Calculated properties

At the r2SCAN+rVV10 level, AgCdCl6Tl [P-31c] shows a Cl-site Vzz of -13.0 ×10²¹ V/m², an electric field gradient asymmetry η at the chlorine nucleus of 0.72, an absolute value of the nuclear quadrupole coupling constant of chlorine of 25.8 MHz and a highest-frequency Cl NQR line of 14.0 MHz. According to r2SCAN, B2C4U3 [Immm] has a B-site Vzz of 1.05 ×10²¹ V/m², an electric field gradient asymmetry η at the boron nucleus of 0.16, an absolute value of the nuclear quadrupole coupling constant of boron of 1.03 MHz, a highest-frequency B NQR line of 0.517 MHz, a C-site Vzz of -0.95 ×10²¹ V/m² and an electric field gradient asymmetry η at the carbon nucleus of 0.10. According to r2SCAN, La5CoAg [C2/c] has a Co-site Vzz of 13.4 ×10²¹ V/m², an electric field gradient asymmetry η at the cobalt nucleus of 0.05, an absolute value of the nuclear quadrupole coupling constant of cobalt of 136 MHz, a highest-frequency Co NQR line of 29.2 MHz, an Ag-site Vzz of -4.13 ×10²¹ V/m² and an electric field gradient asymmetry η at the silver nucleus of 0.35. At the r2SCAN+rVV10 level, TlNBr [P21/c] shows a Tl-site Vzz of -1.98 ×10²¹ V/m², an electric field gradient asymmetry η at the thallium nucleus of 0.83, a N-site Vzz of -11.4 ×10²¹ V/m², an electric field gradient asymmetry η at the nitrogen nucleus of 0.03, an absolute value of the nuclear quadrupole coupling constant of nitrogen of 5.62 MHz and a highest-frequency N NQR line of 4.25 MHz. According to r2SCAN+rVV10, Ag4Br3Cl2 [C2/c] has a Cl-site Vzz of 10.1 ×10²¹ V/m², an electric field gradient asymmetry η at the chlorine nucleus of 0.81, an absolute value of the nuclear quadrupole coupling constant of chlorine of 19.9 MHz and a highest-frequency Cl NQR line of 11.0 MHz. According to r2SCAN, Y2Pd4AlSn [P-3m1] has a Sn-site Vzz of 14.0 ×10²¹ V/m² and an electric field gradient asymmetry η at the tin nucleus of 0.00. At the r2SCAN level, AuRuScZn [Pmmm] shows a Sc-site Vzz of 2.15 ×10²¹ V/m², an electric field gradient asymmetry η at the scandium nucleus of 0.13, an absolute value of the nuclear quadrupole coupling constant of scandium of 11.4 MHz, a highest-frequency Sc NQR line of 2.45 MHz and a Ru-site Vzz of -8.44 ×10²¹ V/m². At the r2SCAN+rVV10 level, Br6Cd2KNa [R3] shows a K-site Vzz of 1.35 ×10²¹ V/m², an electric field gradient asymmetry η at the potassium nucleus of 0.00, an absolute value of the nuclear quadrupole coupling constant of potassium of 1.97 MHz, a highest-frequency K NQR line of 0.987 MHz, a Na-site Vzz of 0.23 ×10²¹ V/m² and an electric field gradient asymmetry η at the sodium nucleus of 0.00. At the r2SCAN level, Ca8Sn2Bi [C2/m] shows a Sn-site Vzz of 7.11 ×10²¹ V/m², an electric field gradient asymmetry η at the tin nucleus of 0.40, a Bi-site Vzz of -25.7 ×10²¹ V/m², an electric field gradient asymmetry η at the bismuth nucleus of 0.56, an absolute value of the nuclear quadrupole coupling constant of bismuth of 262 MHz and a highest-frequency Bi NQR line of 42.5 MHz. At the r2SCAN+rVV10 level, Rb3SiTe3 [C2/m] shows a Si-site Vzz of -2.17 ×10²¹ V/m² and an electric field gradient asymmetry η at the silicon nucleus of 0.00. At the r2SCAN level, CoMoTi2 [P4/mmm] shows a Ti-site Vzz of 1.34 ×10²¹ V/m², an electric field gradient asymmetry η at the titanium nucleus of 0.09, an absolute value of the nuclear quadrupole coupling constant of titanium of 8.01 MHz, a highest-frequency Ti NQR line of 1.71 MHz, a Mo-site Vzz of -4.55 ×10²¹ V/m² and an electric field gradient asymmetry η at the molybdenum nucleus of 0.00. At the r2SCAN level, CaAuGa [P-6m2] shows a Ca-site Vzz of -0.51 ×10²¹ V/m², an electric field gradient asymmetry η at the calcium nucleus of 0.00, an absolute value of the nuclear quadrupole coupling constant of calcium of 0.507 MHz, a highest-frequency Ca NQR line of 0.109 MHz, a Ga-site Vzz of 11.7 ×10²¹ V/m² and an electric field gradient asymmetry η at the gallium nucleus of 0.00. According to r2SCAN+rVV10, K2Pa2Se6U [C2/m] has a K-site Vzz of -1.17 ×10²¹ V/m², an electric field gradient asymmetry η at the potassium nucleus of 0.06, an absolute value of the nuclear quadrupole coupling constant of potassium of 1.71 MHz and a highest-frequency K NQR line of 0.855 MHz. At the r2SCAN level, As4P2Pd6Sr3 [Immm] shows an As-site Vzz of 15.9 ×10²¹ V/m², an electric field gradient asymmetry η at the arsenic nucleus of 0.07, an absolute value of the nuclear quadrupole coupling constant of arsenic of 120 MHz, a highest-frequency As NQR line of 59.8 MHz, a P-site Vzz of 3.58 ×10²¹ V/m² and an electric field gradient asymmetry η at the phosphorus nucleus of 0.45. According to r2SCAN+rVV10, CsK2Se4V [I-42m] has a Se-site Vzz of 5.18 ×10²¹ V/m² and an electric field gradient asymmetry η at the selenium nucleus of 0.90. At the r2SCAN+U level, Br6LiNpRb [P-31c] shows a Rb-site Vzz of -1.97 ×10²¹ V/m², an electric field gradient asymmetry η at the rubidium nucleus of 0.00, an absolute value of the nuclear quadrupole coupling constant of rubidium of 6.37 MHz, a highest-frequency Rb NQR line of 3.19 MHz, a Li-site Vzz of 0.00 ×10²¹ V/m² and a Br-site Vzz of 10.8 ×10²¹ V/m². At the r2SCAN+rVV10 level, Ag2MgBr4 [I-42m] shows an Ag-site Vzz of -2.10 ×10²¹ V/m², an electric field gradient asymmetry η at the silver nucleus of 0.00, a Mg-site Vzz of 0.50 ×10²¹ V/m², an electric field gradient asymmetry η at the magnesium nucleus of 0.00, an absolute value of the nuclear quadrupole coupling constant of magnesium of 2.42 MHz and a highest-frequency Mg NQR line of 0.726 MHz. At the r2SCAN level, KHg2-type Al2Sr shows a Sr-site Vzz of 3.59 ×10²¹ V/m², an electric field gradient asymmetry η at the strontium nucleus of 0.31, an absolute value of the nuclear quadrupole coupling constant of strontium of 26.5 MHz, a highest-frequency Sr NQR line of 4.37 MHz, an Al-site Vzz of -0.52 ×10²¹ V/m² and an electric field gradient asymmetry η at the aluminum nucleus of 0.97. According to r2SCAN, B12Cl12Cs3I [R-3m] has a Cs-site Vzz of -2.98 ×10²¹ V/m², an electric field gradient asymmetry η at the cesium nucleus of 0.13, an absolute value of the nuclear quadrupole coupling constant of cesium of 0.247 MHz, a highest-frequency Cs NQR line of 0.053 MHz, an I-site Vzz of -4.11 ×10²¹ V/m² and an electric field gradient asymmetry η at the iodine nucleus of 0.00. According to r2SCAN+rVV10, C16H14IN5 [P21] has an I-site Vzz of 108 ×10²¹ V/m², an electric field gradient asymmetry η at the iodine nucleus of 0.05, an absolute value of the nuclear quadrupole coupling constant of iodine of 1790 MHz and a highest-frequency I NQR line of 537 MHz. At the r2SCAN level, LaPd2Si3 [I4/mmm] shows a La-site Vzz of 2.03 ×10²¹ V/m², an electric field gradient asymmetry η at the lanthanum nucleus of 0.00, an absolute value of the nuclear quadrupole coupling constant of lanthanum of 10.1 MHz and a highest-frequency La NQR line of 2.17 MHz. According to r2SCAN, HfSi2Zr2 [P4/mbm] has a Hf-site Vzz of 3.74 ×10²¹ V/m², an electric field gradient asymmetry η at the hafnium nucleus of 0.00, an absolute value of the nuclear quadrupole coupling constant of hafnium of 305 MHz, a highest-frequency Hf NQR line of 65.3 MHz, a Zr-site Vzz of 0.49 ×10²¹ V/m² and an electric field gradient asymmetry η at the zirconium nucleus of 0.58. According to r2SCAN+rVV10, La3AsS6 [Cmc21] has an As-site Vzz of -12.2 ×10²¹ V/m², an electric field gradient asymmetry η at the arsenic nucleus of 0.33, an absolute value of the nuclear quadrupole coupling constant of arsenic of 91.4 MHz and a highest-frequency As NQR line of 46.5 MHz. According to r2SCAN, Fe2NbTa3 [P4/mmm] has a Nb-site Vzz of 4.91 ×10²¹ V/m², an electric field gradient asymmetry η at the niobium nucleus of 0.00, an absolute value of the nuclear quadrupole coupling constant of niobium of 38.0 MHz, a highest-frequency Nb NQR line of 6.33 MHz, a Fe-site Vzz of -2.17 ×10²¹ V/m² and an electric field gradient asymmetry η at the iron nucleus of 0.00. According to r2SCAN, AgSn3Ti5 [P63/mcm] has an Ag-site Vzz of -2.77 ×10²¹ V/m², an electric field gradient asymmetry η at the silver nucleus of 0.00, a Sn-site Vzz of 5.46 ×10²¹ V/m² and an electric field gradient asymmetry η at the tin nucleus of 0.79. According to r2SCAN, Al5GaTi6 [P2/m] has a Ga-site Vzz of -6.91 ×10²¹ V/m², an electric field gradient asymmetry η at the gallium nucleus of 0.03, an absolute value of the nuclear quadrupole coupling constant of gallium of 28.6 MHz and a highest-frequency Ga NQR line of 14.3 MHz. At the r2SCAN level, CrNi12Zn3 [P4/mmm] shows a Cr-site Vzz of 0.34 ×10²¹ V/m², an electric field gradient asymmetry η at the chromium nucleus of 0.00, an absolute value of the nuclear quadrupole coupling constant of chromium of 1.22 MHz and a highest-frequency Cr NQR line of 0.609 MHz. According to r2SCAN+U, CrO12P4 [P21] has a Cr-site Vzz of 6.54 ×10²¹ V/m², an electric field gradient asymmetry η at the chromium nucleus of 0.95, an absolute value of the nuclear quadrupole coupling constant of chromium of 23.7 MHz and a highest-frequency Cr NQR line of 13.5 MHz. At the r2SCAN level, CaLi2Se4U [P2/m] shows a Ca-site Vzz of 0.63 ×10²¹ V/m², an electric field gradient asymmetry η at the calcium nucleus of 0.45, an absolute value of the nuclear quadrupole coupling constant of calcium of 0.626 MHz and a highest-frequency Ca NQR line of 0.131 MHz. At the r2SCAN+rVV10 level, KSnTe2Tl [C2/m] shows a K-site Vzz of 0.83 ×10²¹ V/m², an electric field gradient asymmetry η at the potassium nucleus of 0.90, an absolute value of the nuclear quadrupole coupling constant of potassium of 1.21 MHz, a highest-frequency K NQR line of 0.681 MHz, a Tl-site Vzz of -18.3 ×10²¹ V/m² and an electric field gradient asymmetry η at the thallium nucleus of 0.32. According to r2SCAN+rVV10, CsLiBeBr4 [P21/m] has a Cs-site Vzz of 1.33 ×10²¹ V/m², an electric field gradient asymmetry η at the cesium nucleus of 0.82, an absolute value of the nuclear quadrupole coupling constant of cesium of 0.111 MHz, a highest-frequency Cs NQR line of 0.022 MHz, a Li-site Vzz of -0.014 ×10²¹ V/m² and an electric field gradient asymmetry η at the lithium nucleus of 0.90. According to r2SCAN, Co2In9Sr [P6/mmm] has a Sr-site Vzz of -1.12 ×10²¹ V/m², an electric field gradient asymmetry η at the strontium nucleus of 0.00, an absolute value of the nuclear quadrupole coupling constant of strontium of 8.25 MHz, a highest-frequency Sr NQR line of 1.38 MHz, a Co-site Vzz of -1.60 ×10²¹ V/m² and an electric field gradient asymmetry η at the cobalt nucleus of 0.00.